First-principles data

Formula  Symmetry  Theory  Result
tetragonal Al3SbTe2  #139  r²SCAN  cell volume V 292.2 Å³; number of formula units Z 2; volume per atom 24.35 Å³
rhombohedral Al2Zn3S5Se  #146  SevenNet-l3i5 (machine-learned potential)  cell volume (hexagonal axes) 721.8 Å³; number of formula units Z 3
NaAs  P4/mmm  BLYP  unit cell volume (Z = 1) 44.11 Å³
monoclinic Cu2KIBr2  #11  r²SCAN+rVV10  conventional cell volume 326.2 Å³; number of formula units Z 2
rocksalt VC  #225  r²SCAN  unit-cell volume 71.16 Å³; number of atoms in the cell 8
monoclinic AlScO3  #12  LDA  unit cell volume (20 atoms) 201.9 Å³; volume per atom 10.09 Å³
PtNi3GeSi3  Pm  PBE  volume of the conventional unit cell (8 atoms) 107.4 Å³
rhombohedral BiCa2Sb  #160  PBEsol  cell volume V (hexagonal axes) 393.4 Å³; number of formula units Z 3
rhombohedral Bi3Ag3Sr2S8  #166  r²SCAN  unit cell volume (hexagonal axes, 48 atoms) 1143 Å³
orthorhombic Fe4Mn  #69  r²SCAN  unit cell volume (20 atoms) 242.0 Å³
PdSn4  Ccce  r²SCAN  unit cell volume 483.9 Å³; number of formula units Z 4
monoclinic WNb2CN2  #6  r²SCAN  cell volume (6 atoms) 64.72 Å³
trigonal PtCd2SSe2  #164  r²SCAN  unit cell volume (Z = 1) 123.5 Å³
tetragonal MnHf2  #139  r²SCAN  cell volume (Z = 2) 106.9 Å³
orthorhombic Ti2PbCaO6  #25  SevenNet-0+D3(BJ) (machine-learned potential)  volume of the unit cell 129.8 Å³; number of formula units Z 1
tetragonal Rh2NiTi  #123  r²SCAN  conventional cell volume (Z = 1) 52.56 Å³; volume per atom 13.14 Å³
Pd3TeO6  C2/m  r²SCAN  unit cell volume (20 atoms) 253.6 Å³; volume per atom 12.68 Å³
Cu2CdSn  P-6m2  PBEsol  unit-cell volume (4 atoms) 71.59 Å³
orthorhombic Ga3LaBaO7  #35  r²SCAN  cell volume V 722.9 Å³; number of formula units Z 4
cubic TaZr7C8  #225  r²SCAN  cell volume V (Z = 4) 817.3 Å³
tetragonal CaGeTe2  #123  r²SCAN  conventional cell volume (4 atoms) 119.4 Å³
Ca2Al2O5  Ima2  HSE06  unit-cell volume 406.1 Å³; number of formula units Z 4
monoclinic MoVNaO6  #8  r²SCAN+rVV10  volume of the unit cell (18 atoms) 226.4 Å³; volume per atom 12.58 Å³
trigonal Cd4SeTe3  #156  HSE06  cell volume 270.5 Å³; number of formula units Z 1